Crystal	Space group	Theory	Remark	Total magnetic moment per formula unit [μB]
GdAuGe	P6_3/mmc, No. 194	DFT (r2SCAN)	another spin order may be lower	7.07
FeSi3	P2_1/m, No. 11	DFT (r2SCAN)	-	0.00
Nb2O5	P4_12_12, No. 92	DFT (r2SCAN)	-	0.00
NiCu2Zn	P4/mmm, No. 123	DFT-PBE	-	0.00
GeNb2O6	Cc, No. 9	DFT (r2SCAN)	-	0.00
calcite CaCO3	-	DFT (r2SCAN)	-	0.00
BaAu2Se2	I4_1/amd, No. 141	DFT-PBE	-	0.00
Li2Pb2O5	C2/m, No. 12	DFT (r2SCAN)	-	0.00
Ge7Si	P-43m, No. 215	r²SCAN+rVV10	-	0.00
Sn2VMo2Se10	P-3m1, No. 164	MS-B86bl	another spin order may be lower	1.16
BaHgOTe	Cmc21	vdW-DF-cx	-	0.00
Li3YN2	P-3m1, No. 164	DFT (r2SCAN)	-	0.00
Cs2CoSiO4	I-4, No. 82	r²SCAN+U	-	0.00
Fe3N	I41/amd	DFT (r2SCAN)	the magnetic order is undecided	0.00
MnFe2In	P4/mmm	hybrid DFT (HSE06)	another spin order may be lower	10.11
CdZn(CN2)2	I-42d	r²SCAN+rVV10	-	0.00
HfZrS4	P2/m	r²SCAN+rVV10	-	0.00
BiMgS2Br	C2/m, No. 12	DFT (r2SCAN)	-	0.00
Fe2S3	Cc, No. 9	r²SCAN+rVV10	-	0.00
CO2	Pa-3	DFT (r2SCAN)	-	0.00
KMgCl3	Pnma, No. 62	r²SCAN+rVV10	-	0.00
TiNiPt5	P4/mmm	AM05	another spin order may be lower	1.16
LiMg14InSeS15	P2/m, No. 10	hybrid DFT (HSE06)	-	0.00
K2MoO4	C2/m	DFT (r2SCAN)	-	0.00
Ca2Fe2Si2N	C2/m, No. 12	DFT (r2SCAN)	-	0.00
Sr3Nb4O8Te	P2_1/m, No. 11	DFT-PBEsol	-	0.00
TiIr2RhAl4	R-3m, No. 166	BEEF-vdW	not the ground state	1.64
Rb2PbBi2	Ibam, No. 72	DFT-PBE	-	0.00
Na3Cu2FeO6	C2/m, No. 12	r²SCAN+U	-	0.00
MoCo5	Cmmm, No. 65	DFT-PBEsol	another spin order may be lower	3.94
TiSi3	Pmma, No. 51	DFT (r2SCAN)	-	0.00
FeGa2Te4	P-42m	SCAN	-	0.00